First-principles data

1. (NH4)2Cu3(PO3F)4 in P21/c: r2SCAN+rVV10 B/G 2.09, longitudinal sound velocity 4.73 km/s, transverse speed of sound 2.56 km/s, average speed of sound 2.85 km/s, Debye temperature 395 K, amorphous limit of the lattice thermal conductivity 1.2 W/m-K
2. barium copper sulfide Ba2Cu2S3 in C2/m, p-type conduction: HSE06 + spin-orbit coupling peak τ-scaled power factor σS²/τ at 300 K 8.9 ×10¹⁰ W/(m K² s), peak τ-scaled power factor σS²/τ at 600 K 26 ×10¹⁰ W/(m K² s), peak τ-scaled power factor σS²/τ at 900 K 42 ×10¹⁰ W/(m K² s)